DFT results

Q: What does r2SCAN meta-GGA give for RbBa2PaO5 (Immm)?
A: The field gradient Vzz (Rb) is 6.50 ×10²¹ V/m², the field gradient's asymmetry (Rb) is 0.04, the quadrupole coupling size (Rb) is 21.0 MHz, the highest NQR line (Rb) is 10.5 MHz, the field gradient Vzz (Ba) is 10.8 ×10²¹ V/m² and the field gradient's asymmetry (Ba) is 0.48.

Task: estimate the r2SCAN meta-GGA result for Ca3Ag3Au2 (P-62m).
Answer: field gradient Vzz (Ca) 1.87 ×10²¹ V/m², field gradient's asymmetry (Ca) 0.48, quadrupole coupling size (Ca) 1.84 MHz, highest NQR line (Ca) 0.385 MHz, field gradient Vzz (Ag) 9.65 ×10²¹ V/m² and field gradient's asymmetry (Ag) 0.76